Simulation summary

Task: estimate the r2SCAN+rVV10 result for monoclinic Ba₂In₂SnBi₄ in C2/m.
Answer: mean imaginary dielectric constant ε₂ due to interband transitions at wavelengths of 800 to 2500 nm 21

Q: What does DFT (r2SCAN) give for monoclinic Mg₂Ag₃In in C2/c?
A: The enthalpy of formation is -0.12 eV atom⁻¹.

Q: What does DFT (r2SCAN) give for orthorhombic W₂Mo₃Si₃ in Ibam?
A: The volume per atom is 14.2 Å^3/atom.

Q: What does DFT (r2SCAN) give for the cubic TiAu₂Zn (111) surface in Fm3̄m (outermost layer a half-occupied layer of Zn, subsurface Au)?
A: The isotropic surface stress f (tensile positive) is 1.2 N/m.

Task: estimate the HISS result for the tetragonal Zr₄CoAg (101) surface in P4/mcc (4.1 Å thick film).
Answer: WF 3.43 eV

Q: What does DFT (r2SCAN) give for H at an interstitial site in AlAs (aluminum arsenide)?
A: The metastable (+1/0) level relative to the valence band maximum is 1.32 eV and the metastable (0/−1) level relative to the valence band maximum is 0.31 eV.

Task: estimate the DFT (r2SCAN) result for orthorhombic SrCa₃Ge₂ in Pmc2₁.
Answer: incompressibility 37 GPa

Q: What does DFT (r2SCAN) give for orthorhombic CaAg₂Al₅ in Immm?
A: The enthalpy of formation is -0.19 eV atom⁻¹.

Task: estimate the DFT (r2SCAN) result for tetragonal MgMnGa₂ in P4/mmm.
Answer: unscreened plasma frequency 5.38 eV, root mean square (RMS) electron velocity on the Fermi surface 7.69 ×10⁵ m/s, electrical resistivity times electron MFP 13.9 ×10⁻¹⁶ Ω m², smallest intraband plasma frequency 4.33 eV, Drude plasma energy (maximum over directions) 5.83 eV and resistivity scaling figure of merit ρλ for the best axis 12.1 ×10⁻¹⁶ Ω m²

Q: What does r2SCAN+rVV10 with HSE06 band edges give for a La substitutional on Ba in orthorhombic BaIn₂Se₄ in Fddd (lattice site 8a (0.12 0.12 0.12), growth environment most favourable for its incorporation) (remark: further charges may be stable)?
A: The E_form (EF at midgap) is -0.10 eV.

Q: What does DFT (r2SCAN) give for orthorhombic Gd₂YMg₃AuGa₂ in Amm2?
A: The electric field gradient Vzz at Ga is -4.35 ×10²¹ V/m², the ηQ(Ga) is 0.20, the absolute value of eQV_zz/h at the gallium nucleus is 18.0 MHz and the highest ν_NQR(Ga) is 9.05 MHz.

Q: What does MACE-MPA-0 (machine-learned potential) give for BaLaNb2O6 in P4/mmm (remark: without LO-TO splitting)?
A: The highest Γ-point phonon frequency is 623 1/cm.

Q: What does DFT (r2SCAN) give for Sn on Si's site next to interstitial Co in diamond cubic Si in Fd-3m?
A: The E_bind for Sn_{Si} (q = 0) + Coᵢ (q = +1) ⇌ (Sn_{Si}–Coᵢ) (q = +1) (energy released on pairing) is 0.00 eV.

Q: What does DFT (r2SCAN) give for orthorhombic BaPt₂Ga in Pmmn?
A: The elastic shear modulus is 23.9 GPa, the Young's modulus (Y) is 64.1 GPa, the Poisson's ratio is 0.34, the theoretical density is 10.4 g/cm3, the bulk modulus −V(∂P/∂V) is 67.4 GPa and the universal anisotropy is 1.2.

Task: estimate the hybrid DFT (HSE06) result for monoclinic CuN₄H₁₂I₄ in C2/m.
Answer: max abs(m) in Cu atomic spheres 0.71 Bohr magnetons

Task: estimate the DFT (r2SCAN) result for tetragonal Ti₅NbAl₄ in P4/mmm.
Answer: average QTAIM atomic volume of Ti 13.0 Å^3, average QTAIM atomic volume of Nb 21.8 Å^3 and average QTAIM atomic volume of Al 19.6 Å^3

Task: estimate the r2SCAN+rVV10 result for monoclinic HfTa₂Te₆ in C2/m.
Answer: elastic shear modulus 21.4 GPa, Young's modulus (Y) 52.1 GPa, Poisson's ratio 0.22, theoretical density 8.53 g/cm3, bulk modulus −V(∂P/∂V) 28.5 GPa and universal anisotropy 1.7

Q: What does DFT (r2SCAN) give for cubic La₄Ge₃ in I4̄3d?
A: The La–Ge nearest-neighbor distance is 3.08 angstrom.

Q: What does r2SCAN+rVV10 give for trigonal NaCdPuCl₆ in P3̄1c?
A: The magnetic moment per atom is 0.56 μB/atom.

Q: What does PET-MAD-S 1.6 (machine-learned potential) give for orthorhombic Ba₂SrCa in Cmm2?
A: The lowest zone-centre optic mode frequency (negative when imaginary) is 24.24 1/cm.

Task: estimate the r2SCAN+rVV10 result for C2/m In2Si2O7(010) on I-42d AgGaSe2(110).
Answer: work of separation per unit area 1.28 J/m^2, shortest interatomic distance across the interface 1.83 angstrom and dipole potential step across the interface -0.665 eV

Q: What does r2SCAN+rVV10 shifted to the HSE06 gap give for C2H9ClFeN3O3S in P-1?
A: The calculated optical absorption onset relative to Eg is 0.04 eV, the threshold energy for direct absorption of 10 per micrometer is 2.85 eV, the optical absorption coefficient for vertical transitions at a wavelength of 589 nm is 0.00 per μm and the maximum theoretical PV efficiency for a 0.5-micrometer-thick absorber (direct absorption only) is 9.6 %.

Task: estimate the DFT (r2SCAN) result for Ag2CoTi2S6 in C2/m.
Answer: magnetic moment per atom 0.00 μB/atom

Q: What does r2SCAN with spin–orbit coupling give for holes in Bi4O7 in P-1 (remark: The undoped crystal's own electrons and holes change the coefficient by 10 μV/K or more up to 10¹⁸ per cm³ at 900 K, and the second set's often at heavier doping and lower temperature too. Those values hang on the gap, and on giving electrons and holes the same relaxation time. r2SCAN usually makes a gap too narrow. HSE06 gives these bands a gap of 2.14 eV)?
A: The thermoelectric power (TEP) at 600 K with doping of 1e+18 per cubic centimetre is 759 μV/K, the thermoelectric power (TEP) at 600 K with doping of 1e+19 per cubic centimetre is 560 μV/K, the thermoelectric power (TEP) at 600 K with doping of 1e+20 per cubic centimetre is 362 μV/K and the thermoelectric power (TEP) at 600 K with doping of 1e+21 per cubic centimetre is 162 μV/K.

Task: estimate the DFT (r2SCAN) result for tetragonal Y₄IrAg₃ in P4/mmm.
Answer: elastic shear modulus 30.7 GPa, Young's modulus (Y) 82.0 GPa, Poisson's ratio 0.34, theoretical density 7.95 g/cm3, bulk modulus −V(∂P/∂V) 83.5 GPa and universal anisotropy 0.16

Q: What does DFT (r2SCAN) give for monoclinic HgRhTeO₆ in C2/c?
A: The electron band mass is 2.90 m0.

Q: What does DFT (r2SCAN) give for orthorhombic Y₄MnN₅ in Cmcm?
A: The theoretical density is 5.86 g/cm3, the formation energy with respect to competing phases is 231 meV per atom and the cohesion energy is 5.82 eV atom⁻¹.

Task: estimate the DFT (r2SCAN) result for orthorhombic NaBi₃O₄Br₂ in Amm2.
Answer: electron band mass 0.54 m0

Task: estimate the r2SCAN+rVV10 result for rhombohedral LaYTe₂ in R3m.
Answer: real part of the dielectric function at 633 nm -0.72 and imaginary relative permittivity (2nk) at 633 nm 3.8

Q: What does DFT (r2SCAN) give for the orthorhombic Mn₃Fe (112) surface in Immm?
A: The WF is 4.62 eV.

Task: estimate the PET-OMat-S (machine-learned potential) result for GaAs in P42/mnm (+1.2% biaxial strain in the (001) plane).
Answer: lowest zone-centre optic mode frequency (negative when imaginary) 29.37 1/cm

Q: What does DFT (r2SCAN) give for orthorhombic NaGe₃AsP₂ in Pmc2₁?
A: The enthalpy of formation is -0.22 eV atom⁻¹.